First-principles data

With PBE+D3(BJ), we obtain for NbSSe (space group Pm) a unit cell volume of 119.0 Å³ and a number of formula units Z of 2.
Calculations on CuGaAl₂O₅ (space group C2/m) with r²SCAN yield a unit cell volume of 364.7 Å³ and a number of atoms in the cell of 36.
Calculations on Sc₁₇RuTaMo₂O₃₆ (space group P1) with r²SCAN yield a unit cell volume of 640.1 Å³, a number of formula units Z of 1 and a volume per atom of 11.23 Å³.
Calculations on PrAlO3 (space group R-3c) with vdW-DF-cx yield a unit cell volume (hexagonal axes) of 321.6 Å³, a number of formula units Z of 6 and a volume per atom of 10.72 Å³.
Calculations on Sr2La2O5 (space group Cmce) with r²SCAN yield a unit cell volume (36 atoms) of 574.2 Å³.
With PET-OMat-S (machine-learned potential), we obtain for Cs₂KLuCl₆ (space group Fm3̄m) a unit cell volume of 1415 Å³ and a number of formula units Z of 4.
Calculations on Li₃VS₄ (space group I4̄2m) with r²SCAN yield a unit cell volume (16 atoms) of 329.0 Å³ and a volume per atom of 20.56 Å³.
With r2SCAN+rVV10, we obtain for MnPS₃ (manganese phosphorus trisulfide) (space group C2/m) (remark: not the ground state) a unit cell volume of 409.9 Å³, a number of formula units Z of 4 and a volume per atom of 20.49 Å³.
With BEEF-vdW, we obtain for PbB₄O₇ (lead tetraborate) (space group Pmn2₁) a unit cell volume (Z = 2) of 212.4 Å³ and a volume per atom of 8.850 Å³.
Calculations on Li₃Mo₄O₈ (space group C2) with r2SCAN+U yield a unit cell volume (30 atoms) of 332.1 Å³.
Calculations on Y₇Co₈O₂₄ (space group Cm) with r²SCAN yield a unit cell volume of 819.8 Å³ and a number of formula units Z of 2.
With r²SCAN, we obtain for CdZn₂Se₃ (space group P31m) a unit cell volume of 296.0 Å³ and a number of atoms in the cell of 12.
Calculations on ordered Mo₀.₂₅W₀.₇₅O₃ (space group P1) with r²SCAN yield a unit cell volume (16 atoms) of 211.8 Å³.
With rev-vdW-DF2, we obtain for MoReS4 (space group P-6m2) a unit cell volume of 106.0 Å³, a number of atoms in the cell of 6 and a volume per atom of 17.67 Å³.
Calculations on Cd₅ZnS₅Te (space group P3m1) with Stillinger-Weber (force field) yield a unit cell volume (Z = 1) of 302.4 Å³.
Calculations on SrGa₂S₂Se₂ (space group Cccm) with HSE06 yield a unit cell volume of 720.0 Å³, a number of atoms in the cell of 28 and a volume per atom of 25.72 Å³.
With PBEsol, we obtain for V₃SbRh₁₂ (space group Im3̄m) a unit cell volume of 440.4 Å³, a number of atoms in the cell of 32 and a volume per atom of 13.76 Å³.
Calculations on CdIn2Sn6 (space group Immm) with PBEsol yield a unit cell volume of 461.3 Å³ and a number of formula units Z of 2.
With PET-MAD-S 1.6 (machine-learned potential), we obtain for CsRb₂Ag₃Sb₂ (space group R3̄m) a unit cell volume (hexagonal axes) of 838.1 Å³, a number of atoms in the cell of 24 and a volume per atom of 34.92 Å³.
Calculations on ordered Mg₀.₅Hg₀.₅O (space group Pmmn) with MACE-MPA-0 (machine-learned potential) yield a unit cell volume (8 atoms) of 105.2 Å³.
Calculations on Ca₂RuIrGaSi (space group Pmm2) with HSE06 yield a unit cell volume of 124.8 Å³ and a number of atoms in the cell of 6.
Calculations on BaCu₃Au₂ (space group P6/mmm) with r²SCAN yield a unit cell volume of 114.7 Å³ and a number of atoms in the cell of 6.
With r²SCAN, we obtain for Cs₂NaC₆N₉ (space group P6₃/m) a unit cell volume of 626.4 Å³, a number of atoms in the cell of 36 and a volume per atom of 17.40 Å³.
Calculations on PbGeS₂ (space group P2₁) with r2SCAN+rVV10 yield a unit cell volume (Z = 2) of 192.5 Å³.
With vdW-DF3-opt2, we obtain for Ba₄Cu (space group Cmce) a unit cell volume of 1009 Å³, a number of formula units Z of 4 and a volume per atom of 50.46 Å³.
With r²SCAN, we obtain for In₃AlAs₃P (space group Pmm2) a unit cell volume of 209.7 Å³ and a number of formula units Z of 1.
With r2SCAN+rVV10, we obtain for In₂AsS (space group P4/mmm) a unit cell volume of 88.20 Å³ and a number of atoms in the cell of 4.
With CHGNet 0.3.0 (machine-learned potential), we obtain for Ba₂YFe₃O₈ (space group P4/mmm) a unit cell volume (14 atoms) of 190.6 Å³.
With MACE-MPA-0 (machine-learned potential), we obtain for cubic perovskite AlBiO₃ a unit cell volume of 55.16 Å³, a number of atoms in the cell of 5 and a volume per atom of 11.03 Å³.
With SevenNet-0 (machine-learned potential), we obtain for ordered W₀.₈Mo₀.₂N (space group P6̄m2) a unit cell volume of 103.9 Å³ and a number of atoms in the cell of 10.
With SevenNet-0 (machine-learned potential), we obtain for MgLaNi₂Zn₂ (space group P3̄m1) a unit cell volume (Z = 1) of 107.2 Å³ and a volume per atom of 17.87 Å³.
With rev-vdW-DF2, we obtain for In₄S₄TeSe (space group Cm) a unit cell volume of 494.2 Å³ and a number of formula units Z of 2.